{"formula": "Au4SnBi", "sg": "F-43m", "xc": "r2SCAN", "states at the Fermi level per eV per atom of its element (Au 5d)": 0.056, "states at the Fermi level per eV per atom of its element (Sn 5s)": 0.11, "states at the Fermi level per eV per atom of its element (Sn 5p)": 0.33, "states at the Fermi level per eV per atom of its element (Bi 6s)": 0.024, "states at the Fermi level per eV per atom of its element (Bi 6p)": 0.55}